Simulation summary

orthorhombic Hf1 O3 Rb2 in #36 by DFT (r2SCAN) → unit cell volume 553.9 Å³, number of formula units Z 4, volume per atom 23.08 Å³
tetragonal As1 Ca1 Rb1 in #129 by DFT (r2SCAN) → unit cell volume 210.2 Å³, number of formula units Z 2
orthorhombic C1 Si1 Sn1 Ta1 in #25 by PET-OMat-S (machine-learned potential) → unit cell volume 68.37 Å³, number of formula units Z 1
rhombohedral Ga1 Mn3 N1 in #166 by revTPSS → volume of the conventional unit cell (hexagonal axes, 15 atoms) 161.8 Å³
RbK3Mo2O8 in P-3m1 by DFT (r2SCAN) → cell volume 278.9 Å³, number of formula units Z 1, volume per atom 19.92 Å³
monoclinic Al5 As6 In1 in #8 by MACE-MPA-0+D3(BJ) (machine-learned potential) → conventional cell volume 565.6 Å³, number of formula units Z 2
Si5C3Ge2 in I-4m2 by DFT (PBEsol) → cell volume V 275.6 Å³, number of formula units Z 2
triclinic Ge4 O1 S7 in #1 by SevenNet-0 (machine-learned potential) → unit cell volume (Z = 1) 287.6 Å³
rhombohedral Ge3 Si3 Sn2 in #160 by SCAN → unit cell volume (hexagonal axes) 590.3 Å³, number of atoms in the cell 24, volume per atom 24.60 Å³
rhombohedral F3 Pb1 in #148 by DFT (r2SCAN) → volume of the conventional unit cell (hexagonal axes, Z = 6) 332.4 Å³, volume per atom 13.85 Å³
tetragonal Fe1 O4 Ta1 in #109 by DFT (PBE) → cell volume V (Z = 4) 271.7 Å³
Nb4AsP3 in Cm by MACE-MPA-0 (machine-learned potential) → unit-cell volume (16 atoms) 255.9 Å³, volume per atom 15.99 Å³
orthorhombic Ag1 Cs3 Se2 in #72 by DFT (r2SCAN) → conventional cell volume 1101 Å³, number of atoms in the cell 24
orthorhombic Al4 Ru3 Zn1 in #47 by r2SCAN+SOC → cell volume (Z = 1) 107.7 Å³, volume per atom 13.46 Å³
monoclinic Li1 N3 Ti1 in #12 by DFT (r2SCAN) → unit-cell volume (20 atoms) 192.4 Å³, volume per atom 9.620 Å³
hexagonal Ir3 Pt1 in #187 by DFT (LDA) → cell volume V 56.77 Å³, number of formula units Z 1
tetragonal Al4 La2 Mg1 Zn3 in #115 by PET-OMAD-S (machine-learned potential) → volume of the conventional unit cell 201.6 Å³, number of atoms in the cell 10
hexagonal Ni1 P1 Zr1 in #187 by DFT (r2SCAN) → volume of the conventional unit cell (3 atoms) 44.19 Å³
monoclinic B4 Mg2 Ni5 in #12 by DFT (r2SCAN) → cell volume V (22 atoms) 227.9 Å³
LiO2 in P63/mmc by DFT (r2SCAN) → unit cell volume 53.88 Å³, number of formula units Z 2, volume per atom 8.980 Å³
rhombohedral Ag1 Al2 Cu3 Ir2 in #160 by PET-MAD-S 1.6 (machine-learned potential) → unit-cell volume (hexagonal axes) 318.7 Å³, number of atoms in the cell 24
tetragonal Cd1 Ga2 in #139 by DFT (LDA) → unit cell volume (Z = 2) 111.8 Å³
rhombohedral F2 Ni1 Pt1 in #166 by DFT (r2SCAN) → cell volume V (hexagonal axes) 180.7 Å³, number of atoms in the cell 12
tetragonal Ge2 Hf3 Ti1 in #131 by DFT (r2SCAN) → volume of the unit cell 222.4 Å³, number of atoms in the cell 12